DFT results

With r2SCAN+rVV10, we obtain for Cs₂TeI₆ [Fm3̄m, no. 225] an energy above hull of 0.0 meV/atom, a cohesive energy of 2.37 eV/atom, a density of 4.81 g/cm³ and a formation energy with spin-orbit coupling of -0.941 eV/atom. In the lab, it shows a density of 4.83 g/cm³ (K2PtCl6 type, calculated from X-ray cell, X-ray powder diffraction).
Calculations on a gallium–yttrium defect pair (Ga_{Zr}–Y_{Zr}) in monoclinic ZrO₂ [P2₁/c, no. 14] with HSE06 (remark: the host may rearrange around Ga_Zr–Y_Zr(0)) yield a binding energy (positive if they attract) (between neutral defects) of 1.66 eV.
Calculations on NpLiF₆ [C2/m, no. 12] with r2SCAN+U yield an electrons per atom (filled shells, Np 6d) of 1.3, a band centre from the valence band top (filled shells, Np 6d) of -4.16 eV, an electrons per atom (filled shells, Np 5f) of 3.4, a band centre from the valence band top (filled shells, Np 5f) of -1.85 eV, an electrons per atom (filled shells, F 2p) of 5.4 and a band centre from the valence band top (filled shells, F 2p) of -3.31 eV.
Calculations on Cu₂VO₇As [Cm, no. 8] with r2SCAN and HSE06 yield an elastic constant (C46) of 19.5 GPa.
Calculations on the MoS₂ (0001) (R3m)/BeO (0001)B (P6₃mc) interface, lattice match 2 with r2SCAN+rVV10 yield a work of separation of 0.616 J/m², a shortest distance across of 2.26 Å and an interface dipole of -0.301 eV.
With r²SCAN, we obtain for Ga₅In₂As₇ [R3m, no. 160] a density of 5.370 g/cm³, a mean distance to the nearest neighbour of 2.482 Å, a lattice constant a of 4.094 Å, a lattice constant c of 70.47 Å and a mean distance from the As site to its 4 nearest neighbours of 2.512 Å.
With r²SCAN, we obtain for CoSeS [P2₁3, no. 198] a plasma frequency of 2.32 eV, a rms Fermi velocity of 3.20 ×10⁵ m/s, a resistivity times mean free path of 33.7 ×10⁻¹⁶ Ω m² and a spin polarisation of current of 100 %.
Calculations on valence-band holes in Zr₂ON₂ [P1, no. 1] with r2SCAN with spin–orbit coupling yield a Seebeck coefficient at 900 K (doping 1e+18 per cm³) of 723 μV/K, a Seebeck coefficient at 900 K (doping 1e+19 per cm³) of 524 μV/K, a Seebeck coefficient at 900 K (doping 1e+20 per cm³) of 327 μV/K and a Seebeck coefficient at 900 K (doping 1e+21 per cm³) of 134 μV/K.
With G0W0 from r2SCAN, we obtain for PoSe₂ [P3̄m1, no. 164] (start: r²SCAN, carriers: holes) a hole mass by G0W0, in the lightest direction of 0.23 mₑ, a hole mass by G0W0, in the heaviest direction of 0.30 mₑ, an assured density-of-states mass of the holes by G0W0 of 0.60 mₑ, a complexity factor of the holes by G0W0 of 11.1 and an assured complexity factor of the holes by G0W0 of 2.5.
With r²SCAN, we obtain for Sn₃GaY₄ [Pmm2, no. 25] a wavelength (dip in reflectance) of 670 nm and a reflectance (dip in reflectance) of 40 %.
With r²SCAN, we obtain for CsPF₆ [R3̄m, no. 166] a r2SCAN gap without the coupling of 8.53 eV.
Calculations on the neutral sodium vacancy (V_{Na}) (4-fold site) in Na₂HOBr [P2₁/m, no. 11] (simulation box of 30 atoms) with HSE06 yield a calculated widest gap near the Fermi level of 4.660 eV, a calculated gap between filled and empty levels of 0.000 eV and a largest spin moment on one atom of 0.180 μB.
With r²SCAN, we obtain for ordered In₀.₅Al₁.₅O₃ [R32, no. 155] a density of 5.08 g/cm³, an energy above competing phases of 104 meV/atom and a cohesive energy of 5.86 eV/atom.
Calculations on tantalum replacing tungsten (Ta_{W}) in WO₈P₂ [C2/m, no. 12] with r2SCAN+rVV10 with HSE06 band edges yield a transition level below conduction band (+1/0) of 3.13 eV, a transition level above valence band (0/-1) of 1.27 eV and a transition level below conduction band (0/-1) of 2.33 eV.
With r²SCAN, we obtain for a Zn₄Zr₅Sc(110) slab [P4/mmm, no. 123] (6.9 Å slab) a work function of 3.83 eV.
Calculations on Cr₃RbS₅ [C2/m, no. 12] (evaluated at temperature T = 600 K) with r²SCAN yield a lattice thermal conductivity of 2.9 W/(m K), an isotopically pure lattice thermal conductivity of 2.9 W/(m K), a lattice thermal conductivity in 100 nm grains of 2.4 W/(m K), a lattice thermal diffusivity of 1.4 mm²/s, an isochoric heat capacity of 2.05 MJ/(m³ K) and a heat capacity weighted anharmonic linewidth percent of frequency of 1.9.
Calculations on C₈H₄O₄Sn [C2, no. 5] with r2SCAN+rVV10 yield a field gradient Vzz (Sn) of -20.8 ×10²¹ V/m² and a field gradient's asymmetry (Sn) of 0.39.
Calculations on HfB2O5 [P4/nbm] with r²SCAN yield a magnetic moment of 0.00 μB/atom.
With r2SCAN+U, we obtain for Cs2NaPuBr6 [Fm-3m] a sizes of spin moments (with spin-orbit coupling, Pu) of 4.62 μB and a net spin moment (with spin-orbit coupling) of 4.85 μB per formula unit.
With r2SCAN+rVV10, we obtain for C6H10CuN2O6S [P-1] an electron density of states mass of 11 m_e, an effective density of conduction states at 300 K of 9e+20 per cm³, a distance to the next conduction band of its spin of 2.45 eV, a hole density of states mass of 21 m_e, an effective density of valence states at 300 K of 2.4e+21 per cm³ and a distance to the next valence band of its spin of 0.35 eV.
Calculations on VMnNiPt [Pmmm] with r²SCAN yield an absorption of a small sphere in water (400 to 700 nm) of 8.5 μm²/μm³ and an absorption of a small sphere in water (700 to 1350 nm) of 2.5 μm²/μm³.
Calculations on Nb2Ru5GaB2 [P4/mbm] with r²SCAN yield a mean Bader basin volume (Nb) of 12.7 Å³, a mean Bader basin volume (Ru) of 15.4 Å³, a mean Bader basin volume (Ga) of 11.3 Å³ and a mean Bader basin volume (B) of 7.1 Å³.
Calculations on Sr₆SbS₄ [Cmcm, no. 63] with r2SCAN+rVV10 yield a calculated band gap with spin-orbit coupling of 0.00 eV.
Calculations on alpha-NaAsF₆ with r²SCAN yield a field gradient Vzz (Na) of -0.188 ×10²¹ V/m², a field gradient's asymmetry (Na) of 0.00, a quadrupole coupling size (Na) of 0.472 MHz, a highest NQR line (Na) of 0.236 MHz, a field gradient Vzz (As) of -0.27 ×10²¹ V/m² and a field gradient's asymmetry (As) of 0.00.
Calculations on P63mc GaN(11-20) on C2/c NdNbO4(010) with r2SCAN+rVV10 with HSE06 band edges (remark: 4f levels left out) yield a valence offset (film less substrate) of 1.72 eV and a conduction offset (film less substrate) of -0.264 eV.
Calculations on CuVSi₂ [P4/nmm, no. 129] with r²SCAN yield a density of 5.66 g/cm³, an energy above competing phases of 32 meV/atom, a cohesive energy of 4.80 eV/atom and a states at Fermi level of 0.18 per eV per atom.
Calculations on Tl₃K₅O [Cmcm, no. 63] with r²SCAN yield a mean Bader charge (K) of 0.73 e, a mean Bader charge (Tl) of -0.70 e and a mean Bader charge (O) of -1.53 e.
Calculations on an oxygen self-interstitial (Oᵢ) in rhombohedral TiBaO₃ [R3m, no. 160] (growth conditions most conducive to defect formation) with r2SCAN with HSE06 band edges (remark: further charges may be stable) yield a formation energy with Fermi level at valence band top (charge +1) of 2.06 eV, a formation energy with Fermi level at valence band top (charge 0) of 3.02 eV, a formation energy with Fermi level at valence band top (charge -1) of 6.47 eV and a formation energy with Fermi level at valence band top (charge -2) of 8.55 eV.
Calculations on Pd₄Ca₃Ba₂ [P2₁/c, no. 14] with r²SCAN yield a resistivity times mean free path along worst axis of 52.1 ×10⁻¹⁶ Ω m².
With r2SCAN with HSE06 band edges, we obtain for Sn on In's site in CaIn2S4 [Cccm] (in the growth that favours it most) a formation energy with Fermi level in mid gap of 0.20 eV.
Calculations on TiMoCrMn [F-43m] with r²SCAN yield a magnetic moment of 0.20 μB/atom.
With r2SCAN+rVV10, we obtain for cubic K3Bi [Fm-3m] an energy above hull of 0.0 meV/atom, a cohesive energy of 1.83 eV/atom, a density of 3.49 g/cm³ and a formation energy with spin-orbit coupling of -0.492 eV/atom. Experiment gives K3Bi (P63/mmc) a formation enthalpy of -226.5 kJ/mol. Experiment gives K3Bi (hexagonal, P63/mmc) a density of 2.98 g/cm³ (calculated density).